G0W0@r2SCAN, before the exciton predicts that CoSc₃O₆ (space group R3̄) has a one-shot GW bandgap before subtracting the exciton binding energy of 3.40 eV.